Computed values

DFT (LDA) gives HfPtMn (I4mm, #107) a total spin moment of 0.00 μB/formula unit.
PBEsol+SOC gives Ce2AgAuGe2 (P3m1) (remark: another spin order may be lower) a total spin moment of 1.88 μB/formula unit.
GAM predicts that VO2 (C2/m, #12) has a total spin moment of 1.00 μB/formula unit.
WC predicts that L12 PtNi3 (Pm-3m) has a total spin moment of 2.38 μB/formula unit.
PBE0 gives KHCO3 (P1) a total spin moment of 0.00 μB/formula unit.
DFT-r2SCAN predicts that K6ThB48 (Pm-3m, #221) has a total spin moment of 0.00 μB/formula unit.
HSEsol predicts that Na3GdBr6 (R3, #146) (remark: another spin order may be lower) has a total spin moment of 7.0 μB/formula unit.
TPSS predicts that Ti3AlCrN5 (Cm, #8) (remark: another spin order may be lower) has a total spin moment of 1.24 μB/formula unit.
rSCAN predicts that SrRuO3 (I4/mcm, #140) has a total spin moment of 2.04 μB/formula unit.
r2SCANh predicts that Y4C7 (P21/c, #14) has a total spin moment of 0.00 μB/formula unit.
DFT-r2SCAN predicts that TlNb12WO33 (Pmmm, #47) (remark: the magnetic order is undecided) has a total spin moment of 1.00 μB/formula unit.
DFT-r2SCAN gives Au2TlBi (Amm2, #38) a total spin moment of 0.00 μB/formula unit.
DFT-r2SCAN predicts that Fe5Ga3 (I4/mmm, #139) has a total spin moment of 12.57 μB/formula unit.
DFT-r2SCAN gives MnNi4Al2Ge (R-3m, #166) a total spin moment of 0.00 μB/formula unit.
AM05 predicts that orthorhombic CuFe2S3 (remark: it relaxed far from the starting structure; in its own antiferromagnetic order) has a total spin moment of 0.00 μB/formula unit.
r2SCAN+U gives Tb2CrSbO7 (Imma, #74) (remark: 4f moments left out; the magnetic order is undecided) a total spin moment of 3.00 μB/formula unit.